DFT results

formula  space group  functional  remark  result
Li₂CdSiTe₄  I4̄  r2SCAN  -  volume of the unit cell 498.9 Å³; number of formula units Z 2; volume per atom 31.18 Å³
InGa₂S₄  Imm2  r2SCAN+rVV10  -  unit-cell volume (Z = 4) 649.6 Å³; volume per atom 23.20 Å³
L12 AlCu3  Pm-3m  EAM (force field)  -  conventional cell volume 47.93 Å³; number of formula units Z 1
MoZn₂Al₅  P3  r2SCAN  -  conventional cell volume (24 atoms) 360.5 Å³
Ag3Zn2  C2/m  r2SCAN  -  conventional cell volume 158.8 Å³; number of atoms in the cell 10; volume per atom 15.88 Å³
Zn₂SeTe  R3m  MACE-MPA-0 (machine-learned potential)  -  unit cell volume (hexagonal axes) 320.3 Å³; number of formula units Z 3; volume per atom 26.69 Å³
PNi₂GaO₆  R3  MACE-MPA-0 (machine-learned potential)  -  volume of the unit cell (hexagonal axes) 279.1 Å³; number of formula units Z 3
Li₄Ba₃CaAs₄  P6₃/mmc  r2SCAN  -  cell volume (24 atoms) 618.7 Å³; volume per atom 25.78 Å³
Ga₂S₂Te  I4/mmm  PET-MAD-S 1.6 (machine-learned potential)  -  unit cell volume (10 atoms) 200.7 Å³
TiCrN₂  P4/mmm  PBE  -  unit cell volume 37.04 Å³; number of atoms in the cell 4
Al₃P₂As  P3m1  SevenNet-l3i5+D3(BJ) (machine-learned potential)  -  unit cell volume 125.8 Å³; number of formula units Z 1
PN₂F₅  Immm  HSE06+D3  doubtful: two programs disagree under rev-vdW-DF2  cell volume V 238.5 Å³; number of formula units Z 2
HgSiSe  Pmn2₁  PBEsol  -  unit cell volume (Z = 2) 131.1 Å³
MgCd₂Zn₃O₆  R3  SevenNet-0 (machine-learned potential)  -  unit-cell volume (hexagonal axes) 497.6 Å³; number of atoms in the cell 36
LiScTaCoCu₂Al₃  Pm  PBEsol  -  cell volume V (9 atoms) 133.6 Å³
Y2O3  R-3c  PBEsol  -  volume of the unit cell (hexagonal axes, Z = 6) 428.3 Å³
CsAg₂ScP₂O₈  P3̄m1  vdW-DF3-opt1  -  unit cell volume (Z = 1) 189.4 Å³
HfZr2TiN4  Pmm2  PET-MAD-S 1.6 (machine-learned potential)  -  unit cell volume 91.53 Å³; number of atoms in the cell 8
ScCuSn  F4̄3m  r2SCAN  -  cell volume V 237.8 Å³; number of atoms in the cell 12
VSiC₂  P6₃mc  PET-OMat-S (machine-learned potential)  -  volume of the unit cell 89.00 Å³; number of atoms in the cell 8
Zr2Ni21B6  Fm-3m  PBE  -  unit cell volume 1183 Å³; number of atoms in the cell 116
ScInOSe₂  P4/nmm  SevenNet-l3i5 (machine-learned potential)  -  unit cell volume 211.4 Å³; number of formula units Z 2
KNaZnS2  C2/c  PBEsol  -  unit-cell volume (Z = 4) 484.2 Å³
Ti2Ru4SnGe  P4/mmm  PET-MAD-S 1.6 (machine-learned potential)  -  unit-cell volume (8 atoms) 116.5 Å³; volume per atom 14.56 Å³
ordered Si₀.₅Sn₀.₅  C2  PBEsol  -  volume of the conventional unit cell 527.4 Å³; number of atoms in the cell 20; volume per atom 26.37 Å³
Pb3ZrTi2O9  Cmm2  RPBE  -  volume of the conventional unit cell (Z = 2) 461.3 Å³
Ba₃La₃Cu₆O₁₄  Fmm2  r2SCAN  -  cell volume V 1413 Å³; number of atoms in the cell 104
GeSbAsSe₅  C2  r2SCAN+rVV10  -  cell volume 879.0 Å³; number of atoms in the cell 32; volume per atom 27.47 Å³
RePtSe2Te2  P-3m1  LDA  doubtful  unit cell volume (6 atoms) 128.1 Å³
ordered Sn₀.₅Si₀.₅O₂  Cmmm  PBE  -  unit-cell volume 122.6 Å³; number of atoms in the cell 12; volume per atom 10.22 Å³
Fe₃Pd₃Mn₂  Pmmm  PBEsol  not the ground state  cell volume 106.1 Å³; number of formula units Z 1
TlTe₂  I4/mcm  r2SCAN  -  cell volume 423.0 Å³; number of atoms in the cell 12; volume per atom 35.25 Å³